{"compound": "Al₂NiMo", "space_group": "Fm3̄m", "method": "PBEsol", "density ρ [g/cm3]": 6.483, "⟨dNN⟩ [Å]": 2.589, "a-axis length [Å]": 5.979, "⟨dNN⟩ (Mo site, 8-fold coordination) [Å]": 2.589}